DFT results

We ran r²SCAN+rVV10 on Ag$_2$Ba$_8$Rh (#12) and found that its magnetic moment is 0.75 μB per formula unit.
When tetragonal mercuric oxide is calculated with r²SCAN, the net magnetisation per formula unit is 0.00 Bohr magnetons.
When MnAu2Al (Fm-3m) is calculated with PW91, the net moment per formula unit is 3.95 μB.
We ran MS0 on Au$_8$Mo (#139) (remark: another spin order may be lower) and found that its magnetic moment is 2.51 μB/formula unit.
We ran rev-vdW-DF2 on BaSrZn (#129) and found that its magnetic moment per formula unit is 0.00 μB.
We ran OFR2 on Fe$_3$W (#221) (remark: another spin order may be lower) and found that its M$_{tot}$ is 2.19 μB per formula unit.
When spinel CdCr2Se4 (Fd-3m) is calculated with r²SCAN0, the net magnetic moment is 6.00 μB/formula unit.
We ran r²SCAN+rVV10 on Br$_2$KLi (#63) and found that its magnetic moment per formula unit is 0.00 μB.
We ran r²SCAN on OZr$_2$ (#162) and found that its net magnetisation per formula unit is 0.00 Bohr magnetons.
We ran r²SCAN on BiHoO$_3$ (#161) (remark: 4f moments left out) and found that its magnetic moment per formula unit is 0.00 μB.
We ran OFR2 on CsCl-type MnV and found that its magnetic moment is 0.00 μB/formula unit.
When Rh$_2$Sb (#62) is calculated with r²SCAN, the net moment per formula unit is 0.00 μB.